First-principles data

formula & symmetry & method & result \\
\hline
BaMgTe2 & Pnma & r2SCAN+rVV10 & conventional cell volume (Z = 4) 556.0 Å³ \\
Ga$_{4}$SnSiO$_{10}$ & Amm2, #38 & r²SCAN & conventional cell volume 348.9 Å³; number of atoms in the cell 32 \\
InAlAsSb & Pmm2 & GGA-PBEsol & conventional cell volume 226.6 Å³; number of atoms in the cell 8 \\
NiCo3S4 & P-3m1 & r2SCAN+rVV10 & conventional cell volume 672.5 Å³; number of atoms in the cell 48 \\